Calculated properties

1. Fe2CoPd [Fm-3m, No. 225]: r²SCAN volume of the conventional unit cell (16 atoms) 205.0 Å³
2. HfZr2Al2 [P4/mbm, No. 127]: r²SCAN conventional cell volume 202.5 Å³, number of atoms in the cell 10, volume per atom 20.25 Å³
3. NaCl-type zinc selenide: SCAN unit cell volume (Z = 4) 149.5 Å³
4. BaBeSiO4 [P63, No. 173]: GGA-PBE volume of the unit cell (14 atoms) 186.2 Å³
5. InAlN2 [R3m, No. 160]: SevenNet-0 (machine-learned potential) unit cell volume (hexagonal axes) 159.5 Å³, number of formula units Z 3
6. rhombohedral perovskite lanthanum gallate: r2SCAN+U volume of the conventional unit cell (hexagonal axes, Z = 6) 353.7 Å³, volume per atom 11.79 Å³
7. Be3ZnTe2S2 [Cmm2, No. 35]: r²SCAN unit cell volume 314.1 Å³, number of formula units Z 2
8. La2InO2 [I4/mmm, No. 139]: r²SCAN volume of the conventional unit cell (10 atoms) 237.7 Å³, volume per atom 23.77 Å³
9. Pt2GeSi [Pmc21, No. 26]: GGA-PBE unit cell volume 129.3 Å³, number of formula units Z 2
10. Te2Se [P63mc, No. 186]: rVV10 unit-cell volume 188.3 Å³, number of formula units Z 2
11. HfZrN2 [P-6m2, No. 187]: GGA-PBE cell volume 47.63 Å³, number of formula units Z 1
12. Mg7S2Te5 [R3m, No. 160]: GGA-PBEsol unit cell volume (hexagonal axes, Z = 3) 1260 Å³